When La3PbC (space group Pm-3m) is calculated with r2SCAN+rVV10, the magnetic moment is 0.00 μB/formula unit.
When L12 Fe3Ge is calculated with N12-SX, the magnetic moment is 7.32 μB/formula unit.
When Mn4CoPtNi4 (space group P4/m) is calculated with rev-vdW-DF2+SOC (remark: not the ground state), the magnetic moment is 15.51 μB/formula unit.
We ran PBEsol on K2VBr6 (space group C2/m) and found that its magnetic moment is 1.00 μB/formula unit.
When AgSnTe2 (space group P4/mmm) is calculated with r2SCAN, the magnetic moment is 0.00 μB/formula unit.
We ran r2SCAN on V2O3 (space group C2/c) and found that its magnetic moment is 0.00 μB/formula unit.
We ran PBE on Y3Os8B6 (space group Fmmm) and found that its magnetic moment is 0.00 μB/formula unit.
We ran r2SCAN+rVV10 on SbSe (space group P2_1/m) and found that its magnetic moment is 0.00 μB/formula unit.
When AgAlSeS (space group I2_12_12_1) is calculated with HSE06+D3, the magnetic moment is 0.00 μB/formula unit.
We ran r2SCAN on YZn4Ge2 (space group P-3m1) and found that its magnetic moment is 0.00 μB/formula unit.
We ran vdW-DF-cx on GdRh2 (space group Fd-3m) and found that its magnetic moment is 6.98 μB/formula unit.
When Na2Ag2F9 (space group C2) is calculated with r2SCAN, the magnetic moment is 0.00 μB/formula unit.
We ran MS-PBEl on Fe3Co4Si (space group P4/mmm) and found that its magnetic moment is 15.30 μB/formula unit.
We ran r2SCAN on TiCr2MnO8 (space group Cm) (remark: another spin order may be lower) and found that its magnetic moment is 7.00 μB/formula unit.
We ran PBEsol on MnAgAl2 (space group P4/mmm) (remark: other calculations of this phase find no net moment) and found that its magnetic moment is 2.06 μB/formula unit.
We ran r2SCAN+U on Na3Fe5O9 (space group C2/c) and found that its magnetic moment is 0.00 μB/formula unit.
When Rb2CrF6 (space group Fm-3m) is calculated with PBE+U, the magnetic moment is 2.00 μB/formula unit.
When CdZn3B6O13 (space group R3m) is calculated with r2SCAN, the magnetic moment is 0.00 μB/formula unit.
We ran rev-vdW-DF2+SOC on Cr3MnSe8 (space group R-3m) and found that its magnetic moment is 9.62 μB/formula unit.
When In2Se2S (space group Cc) is calculated with r2SCAN+rVV10, the magnetic moment is 0.00 μB/formula unit.
We ran PBE on LaFe4B4 (space group P4_2/n) and found that its magnetic moment is 0.32 μB/formula unit.
When YCo2Zn (space group R3m) is calculated with LDA (remark: another spin order may be lower), the magnetic moment is 0.85 μB/formula unit.
We ran r2SCAN on Cr2InAs3 (space group P-6m2) and found that its magnetic moment is 0.00 μB/formula unit.
We ran rev-vdW-DF2 on Ce2O3 (space group P-3m1) and found that its magnetic moment is 2.0 μB/formula unit.
When Co3O4 (space group Fd-3m) is calculated with PBE, the magnetic moment is 0.00 μB/formula unit.
We ran r2SCAN on Mo3CrB4 (space group Amm2) and found that its magnetic moment is 1.74 μB/formula unit.
We ran r2SCAN on Li2ReO3 (space group R-3c) and found that its magnetic moment is 0.00 μB/formula unit.
We ran LDA on FeBiCl (space group Pmn2_1) (remark: another spin order may be lower) and found that its magnetic moment is 2.66 μB/formula unit.
When Au2ZrTiO5 (space group P-1) is calculated with r2SCAN+U, the magnetic moment is 0.00 μB/formula unit.
We ran r2SCAN+rVV10 on Mg2Pt (space group Fm-3m) and found that its magnetic moment is 0.00 μB/formula unit.
When CsCdAs (space group Cmcm) is calculated with r2SCAN+rVV10, the magnetic moment is 0.00 μB/formula unit.
When ZnNi3TiSiO8 (space group R3m) is calculated with PBE+U (remark: another spin order may be lower), the magnetic moment is 6.00 μB/formula unit.